Simulation summary

[GGA-PBEsol] Ba3Se2Po (space group #164): unit cell volume (Z = 1) = 227.6 Å³, volume per atom = 37.94 Å³